Zr₆Zn₂₃ in Fm3̄m, cubic by r2SCAN -> ωp 2.48 eV, root mean square (RMS) electron velocity on the Fermi surface 2.87 ×10⁵ m/s, product of resistivity and mean free path 26.4 ×10⁻¹⁶ Ω m²
Sc₃Rh in Immm, orthorhombic by r2SCAN -> ωp 4.03 eV, root mean square (RMS) electron velocity on the Fermi surface 3.91 ×10⁵ m/s, product of resistivity and mean free path 12.5 ×10⁻¹⁶ Ω m², minimum unscreened plasma frequency 3.65 eV, maximum plasma energy ħω_p 4.61 eV, resistivity scaling figure of merit ρλ for the best axis 10.6 ×10⁻¹⁶ Ω m²
TiVMoCo in P4mm, tetragonal by r2SCAN -> ωp 3.39 eV, root mean square (RMS) electron velocity on the Fermi surface 2.90 ×10⁵ m/s, product of resistivity and mean free path 14.3 ×10⁻¹⁶ Ω m², minimum unscreened plasma frequency 2.58 eV, maximum plasma energy ħω_p 3.74 eV, resistivity scaling figure of merit ρλ for the best axis 11.4 ×10⁻¹⁶ Ω m²
Ca₃Ni₂Zn₉ in Immm, orthorhombic by r2SCAN -> ωp 4.35 eV, root mean square (RMS) electron velocity on the Fermi surface 5.31 ×10⁵ m/s, product of resistivity and mean free path 14.9 ×10⁻¹⁶ Ω m², minimum unscreened plasma frequency 3.65 eV, maximum plasma energy ħω_p 5.11 eV, resistivity scaling figure of merit ρλ for the best axis 11.0 ×10⁻¹⁶ Ω m²